Calculated properties

| formula | symmetry | theory | result |
|---|---|---|---|
| orthorhombic Mg1 Se1 Te3 Zn3 | Pmm2, orthorhombic | GAM | unit cell volume 244.2 Å³; number of atoms in the cell 8; volume per atom 30.53 Å³ |
| La3Co2O7 | I4/mmm | MACE-MPA-0 (machine-learned potential) | volume of the conventional unit cell (24 atoms) 309.0 Å³; volume per atom 12.88 Å³ |
| orthorhombic Mo-Pt-Pd compound Mo$_{2}$PtPd$_{3}$ | Pmm2, orthorhombic | HSE06 | cell volume V 88.14 Å³; number of formula units Z 1 |
| orthorhombic Li-Ag-Ga compound Li$_{4}$Ag$_{2}$Ga | Cmmm, orthorhombic | r2SCAN+rVV10 | unit cell volume 241.4 Å³; number of atoms in the cell 14 |
| hexagonal strontium gallium phosphide SrGa$_{2}$P$_{2}$ | P6$_{3}$/mmc, hexagonal | PET-OMAD-S (machine-learned potential) | volume of the unit cell (Z = 2) 218.5 Å³ |
| cubic lead carbide Pb$_{2}$C | Fm$\bar{3}$m, cubic | vdW-DF-cx | unit cell volume 282.9 Å³; number of formula units Z 4; volume per atom 23.58 Å³ |
| tetragonal Br1 Cs2 I5 Mn1 Sr1 | I4mm, tetragonal | HSE06 | volume of the unit cell 892.7 Å³; number of atoms in the cell 20 |
| 6R-CaGe$_{2}$ | - | r2SCAN | unit cell volume (hexagonal axes, Z = 6) 421.0 Å³ |
| orthorhombic S1 Te5 Zn6 | C222, orthorhombic | r2SCAN+rVV10 | conventional cell volume (24 atoms) 635.5 Å³ |
| cubic lithium manganese fluoride LiMnF$_{3}$ | Pm$\bar{3}$m, cubic | r2SCAN+U | unit cell volume 47.10 Å³; number of formula units Z 1 |
| CrTiSiC3 | P3m1 | LAK | conventional cell volume (6 atoms) 71.44 Å³; volume per atom 11.91 Å³ |
| hexagonal barium aluminum silicide Ba$_{3}$Al$_{2}$Si$_{3}$ | P$\bar{6}$2c, hexagonal | r2SCAN | volume of the unit cell 506.9 Å³; number of atoms in the cell 16 |
| monoclinic Cu6 S5 Se1 | Cm, monoclinic | PBEsol | unit cell volume 398.3 Å³; number of atoms in the cell 24; volume per atom 16.60 Å³ |
| tetragonal Cl2 Cu1 O2 Pb2 | I4/mmm, tetragonal | r2SCAN+rVV10 | volume of the unit cell 250.5 Å³; number of atoms in the cell 14; volume per atom 17.89 Å³ |
| rhombohedral magnesium titanium nitride MgTiN$_{2}$ | R$\bar{3}$m, rhombohedral | HSE06 | cell volume V (hexagonal axes) 116.2 Å³; number of formula units Z 3; volume per atom 9.680 Å³ |
| monoclinic strontium gallium arsenide Sr$_{3}$Ga$_{2}$As$_{4}$ | C2/c, monoclinic | PET-OMAD-S+D3(BJ) (machine-learned potential) | unit cell volume (36 atoms) 906.4 Å³ |
| dolomite CaMgC2O6 | R-3 | HSE06 | volume of the conventional unit cell (hexagonal axes) 322.3 Å³; number of atoms in the cell 30 |
| monoclinic Ge2 Mo1 Ni3 Si2 | Pm, monoclinic | PBEsol | volume of the conventional unit cell 106.1 Å³; number of atoms in the cell 8 |
| hexagonal Bi1 C2 Sc4 Zn1 | P$\bar{6}$m2, hexagonal | r2SCAN | cell volume V (Z = 1) 143.4 Å³ |
| rhombohedral lithium bismuth sulfide LiBiS$_{2}$ | R$\bar{3}$m, rhombohedral | r2SCAN | volume of the unit cell (hexagonal axes) 258.4 Å³; number of atoms in the cell 12; volume per atom 21.53 Å³ |
| orthorhombic Ca2 O6 Si1 Te1 | Cmc2$_{1}$, orthorhombic | r2SCAN | unit cell volume (40 atoms) 554.4 Å³; volume per atom 13.86 Å³ |
| Sn2GeSi | R3m | GFN1-xTB (tight binding) | unit cell volume (hexagonal axes) 335.0 Å³; number of formula units Z 3 |
| rhombohedral S3 Se5 Zn8 | R3m, rhombohedral | HSEsol | unit cell volume (hexagonal axes) 1016 Å³; number of formula units Z 3 |
| monoclinic Ge5 P6 Si1 | Cm, monoclinic | PBE+D3(BJ) | cell volume V 470.7 Å³; number of formula units Z 2 |